DFT results

Task: estimate the r2SCAN meta-GGA result for RbEu2F7 [Cmmm].
Answer: ΔH_f -3.75 eV per atom

Task: estimate the r2SCAN + SOC result for electrons in tetragonal Ag6GeO4(SO4) [I41/amd] (remark: The undoped crystal's own electrons and holes change the coefficient by 10 μV/K or more up to 10¹⁹ per cm³ at 300 K, up to 10²⁰ at 600 K and up to 10²⁰ at 900 K, and the second set's often at heavier doping and lower temperature too. Those values hang on the gap, and on giving electrons and holes the same relaxation time. r2SCAN can close a real gap. HSE06 gives these bands a gap of 0.78 eV).
Answer: thermoelectric power (TEP) at 300 K with doping of 1e+18 per cubic centimetre -49 μV/K, thermoelectric power (TEP) at 300 K with doping of 1e+19 per cubic centimetre -75 μV/K and thermoelectric power (TEP) at 300 K with doping of 1e+20 per cubic centimetre -82 μV/K